DFT results

rev-vdW-DF2 predicts that Ge3Se2SnTe2 in Pm (shear strain of +6.75% between the [010] and [001] directions) has an average nearest-neighbour interatomic distance of 2.700 Å, a minimum first-shell distance around Ge of 2.569 Å and a maximum first-shell Ge–neighbour separation r_max of 3.307 Å. DFT (PBEsol) gives Be2Cd3STe4 in Imm2 an average volume per atom of 26.6 Å3/atom. DFT (PBEsol) predicts that intermetallic Ru2NiCuAl2 in P4mm has an average volume per atom of 12.5 Å3/atom. DFT (r2SCAN) gives intermetallic NiCu12Zn3 in P4/mmm a C11 of 191 GPa, a C12 of 138 GPa, a C13 of 138 GPa, a C33 of 190 GPa, a C44 of 86.0 GPa and a C66 of 91.4 GPa. DFT (r2SCAN) gives intermetallic AcAu2In2 in I4/mmm a colour parameter L* of 78, an a* value of 7, a CIELAB b* of -1 and a CIE 1976 a,b chroma of 7. DFT (r2SCAN) gives TmPtIn in P-62m a total e–ph coupling constant of 0.52, a proportion of the total e-ph coupling strength λ carried by the three lowest-lying branches of 24 %, a critical temperature for superconductivity with the 4f electrons treated as nonmagnetic of 0.89 K, an anisotropic superconducting T_c neglecting 4f magnetic moments of 0.92 K, a superconducting transition temperature from the McMillan equation without 4f moments of 1.0 K and a superconducting transition temperature from the Allen–Dynes equation without 4f moments of 1.0 K. hybrid DFT (HSE06) gives zirconium scandium iron arsenide (Zr2Sc4FeAs2) in Amm2 (remark: doubtful: it includes the strain energy of another functional's geometry) an E_f of -0.61 eV/atom. r2SCAN+U+rVV10 predicts that CsAg4Mn3Cl12 in R32 has a (ρλ)_max (worst transport axis) of 143 ×10⁻¹⁶ Ω m² and a current spin polarisation P of 100 %.